Calculated properties

| crystal | symmetry | case | theory | result |
|---|---|---|---|---|
| Hf<sub>2</sub>Be<sub>17</sub> | R-3m, rhombohedral | - | r²SCAN | K<sub>0</sub> 134 GPa |
| P42/mnm MgF2(100) on C2/m Zn2V2O7(111) | - | - | r2SCAN+rVV10 | ideal work of separation (W<sub>sep</sub>) 1.01 J m⁻²; shortest nearest-neighbor distance across the interface 2.03 Å; interface dipole Δ 0.523 eV |
| tetragonal LaOF | P4/nmm, tetragonal | - | r²SCAN | rate of change of the band gap with pressure 13.8 meV/GPa; computed dE_g/d ln V -1.58 eV; computed logarithmic volume derivative of the minimum direct bandgap -1.58 eV; inverse volume compressibility 114 GPa |
| Al<sub>3</sub>Ga<sub>2</sub>Sb<sub>2</sub>As<sub>3</sub> | Cm, monoclinic | +1% biaxial (001) strain at constant perpendicular cell length | PET-OMAD-S (machine-learned potential) | elastic strain energy 2.140 meV per atom; ⟨σ<sub>∥</sub>⟩ (tension positive) 1.327 GPa |